DFT results

| compound | symmetry | functional | result |
|---|---|---|---|
| MgZr8 | I4/mmm | r²SCAN | spectral extent of optical hyperbolicity 0.00 eV; ⟨ε_2^inter⟩ (800–2500 nm) 55 |
| Gd(CN2)Cl | P2_1/m | r²SCAN | shortest C–N bond length 1.21 angstrom; shortest Gd–N bond length 2.45 angstrom; shortest Gd–Cl bond length 2.89 angstrom |